Formula	Space group	Method	Result
BaGeO2	Cmcm	r2SCAN meta-GGA	conventional cell volume (Z = 4) 320.5 Å³
cubic K2SiF6	Fm-3m	DFT (PBE)	conventional cell volume 563.7 Å³; number of atoms in the cell 36
MgCrB4	Immm	r2SCAN meta-GGA	conventional cell volume 102.0 Å³; number of formula units Z 2; volume per atom 8.500 Å³
PtTiCuAl3	Pmm2	DFT (PBEsol)	conventional cell volume (6 atoms) 100.4 Å³
Sr2(HSO4)2(SO4)	C2/c	r2SCAN+rVV10	conventional cell volume (Z = 4) 944.7 Å³
NbPSe	Immm	r2SCAN meta-GGA	conventional cell volume (12 atoms) 211.2 Å³
AlBAs2	P-3m1	rVV10	conventional cell volume 133.1 Å³; number of atoms in the cell 8
Hf2Pd2LiAg	Amm2	r2SCAN meta-GGA	conventional cell volume (12 atoms) 206.3 Å³; volume per atom 17.19 Å³
Ga4Al4P3As5	Cm	r2SCAN meta-GGA	conventional cell volume 700.6 Å³; number of formula units Z 2
LiBF4	P-43m	rSCAN	conventional cell volume (6 atoms) 56.60 Å³; volume per atom 9.433 Å³
anhydrite II (calcium sulfate)	-	r2SCAN meta-GGA	conventional cell volume (Z = 4) 304.8 Å³; volume per atom 12.70 Å³
ordered AlSb0.5As0.5	P-4m2	DFT (PBEsol)	conventional cell volume (4 atoms) 104.0 Å³; volume per atom 26.01 Å³
V2CrFe	Fm-3m	BLYP	conventional cell volume 198.2 Å³; number of formula units Z 4; volume per atom 12.39 Å³
Zr2Si4CGe5	P3m1	PET-OMat-S (machine-learned potential)	conventional cell volume (12 atoms) 230.7 Å³
K4Na2Li2Te3Se	Fmm2	optB88-vdW	conventional cell volume 1484 Å³; number of atoms in the cell 48
FeNi2Pt	P42/mmc	r2SCAN+rVV10	conventional cell volume 96.88 Å³; number of formula units Z 2; volume per atom 12.11 Å³